Calculated properties

Calculations on Ga2ZnTeO6 (space group C2/c) with r2SCAN yield a unit-cell volume (40 atoms) of 482.8 Å³ and a volume per atom of 12.07 Å³.
With r2SCAN, we obtain for Hf2Ti2MoIr3 (space group I-4m2) a unit cell volume of 259.3 Å³ and a number of formula units Z of 2.
With PET-MAD-S 1.6 (machine-learned potential), we obtain for V7Ta3Ge6 (space group P-62m) a cell volume V (Z = 1) of 233.4 Å³.
Calculations on Zn4MgS4Te (space group I-4m2) with PBEsol yield a unit cell volume of 430.3 Å³ and a number of formula units Z of 2.
With r2SCAN, we obtain for Pd15Hf4Mg (space group P4/mmm) a unit cell volume of 313.8 Å³ and a number of atoms in the cell of 20.
Calculations on Cd2K2O3 (space group P2_1/c) with PBE yield a cell volume (14 atoms) of 266.1 Å³.
With r2SCAN, we obtain for Pb3Sr7N2 (space group Cmmm) a cell volume V of 710.6 Å³ and a number of formula units Z of 2.
With r2SCAN, we obtain for Ni6CaGe4 (space group P-6m2) a conventional cell volume (11 atoms) of 148.4 Å³.
With r²SCANh, we obtain for Cu16Si8OSe16S7 (space group Pm) a cell volume V of 937.0 Å³, a number of formula units Z of 1 and a volume per atom of 19.52 Å³.
Calculations on palladium tetrafluoride (PdF4) (space group I4_1md) with PET-OMAD-S (machine-learned potential) yield a unit-cell volume (Z = 4) of 255.4 Å³.
With PBE, we obtain for RbKCl2 (space group P4/mmm) a unit-cell volume of 240.8 Å³, a number of atoms in the cell of 8 and a volume per atom of 30.10 Å³.
Calculations on cubic perovskite NbCaO3 with r2SCAN yield a cell volume of 63.86 Å³, a number of formula units Z of 1 and a volume per atom of 12.77 Å³.
With LDA, we obtain for B3GaP4 (space group P3m1) a unit cell volume of 105.1 Å³ and a number of atoms in the cell of 8.
With r2SCAN, we obtain for Ru6WV5 (space group P2/m) a unit cell volume of 163.9 Å³, a number of formula units Z of 1 and a volume per atom of 13.66 Å³.
Calculations on Cr3Si-type trimolybdenum silicide with RPBE yield a volume of the unit cell of 119.7 Å³ and a number of formula units Z of 2.
Calculations on Sn2Ca2Se3S (space group I4/mmm) with WC yield a unit cell volume of 404.6 Å³ and a number of formula units Z of 2.
Calculations on AlNaAsH (space group P6_3mc) with r²SCAN+D3(BJ) yield a cell volume of 145.2 Å³ and a number of formula units Z of 2.
With r2SCAN, we obtain for Li2FeTiO4 (space group Cm) a conventional cell volume of 142.1 Å³ and a number of atoms in the cell of 16.
Calculations on Pd2Ni2Si3Ge (space group Pm) with PBE yield a unit-cell volume (8 atoms) of 112.8 Å³ and a volume per atom of 14.10 Å³.
Calculations on InAu (space group Pm-3m) with PBE+D3 yield a unit-cell volume (Z = 1) of 41.44 Å³ and a volume per atom of 20.72 Å³.
With r2SCAN, we obtain for Ir2LaSi (space group I4_1/amd) a conventional cell volume of 606.7 Å³ and a number of formula units Z of 8.
With CHGNet 0.3.0 (machine-learned potential), we obtain for molybdenum disilicide (MoSi2) (space group Fm-3m) a unit cell volume of 211.2 Å³ and a number of atoms in the cell of 12.
With r2SCAN, we obtain for BaSrGa2Ge2 (space group P63/mmc) a unit-cell volume (12 atoms) of 315.8 Å³.
Calculations on Al2NiY (space group Cmcm) with r2SCAN yield a cell volume (Z = 4) of 283.7 Å³ and a volume per atom of 17.73 Å³.
With WC, we obtain for Au2TiHf (space group P4mm) a cell volume V of 70.89 Å³ and a number of formula units Z of 1.
With r²SCAN+rVV10, we obtain for LiGeBO4 (space group I-4) a volume of the conventional unit cell (14 atoms) of 138.0 Å³.
Calculations on Sn3GeSi2N8 (space group Pm) with PBE yield a conventional cell volume (14 atoms) of 196.2 Å³ and a volume per atom of 14.01 Å³.
With LDA, we obtain for HgCdI4 (space group C2/m) a conventional cell volume of 402.2 Å³ and a number of atoms in the cell of 12.
With HSE06, we obtain for CaGeS2O8 (space group R-3m) a volume of the conventional unit cell (hexagonal axes) of 448.9 Å³ and a number of atoms in the cell of 36.
With r2SCAN, we obtain for La3PtSi2 (space group Pnma) a unit-cell volume (Z = 4) of 644.9 Å³.
Calculations on PtCs2As2 (space group Cmcm) with r2SCAN yield a unit cell volume (Z = 4) of 728.8 Å³.
Calculations on PbGe2O5 (space group P21/c) with HSE06 yield a unit cell volume of 572.2 Å³ and a number of formula units Z of 4.